* TiSi/AlN (10-10) Schottky junction: r2SCAN with HSE06 band edges (remark: this method failed its lab check) electron Schottky barrier 2.54 eV, hole Schottky barrier 3.07 eV
* TiPt8/CdTe (001) Schottky junction: r2SCAN with HSE06 band edges (remark: this method failed its lab check) electron Schottky barrier 0.58 eV, hole Schottky barrier 0.66 eV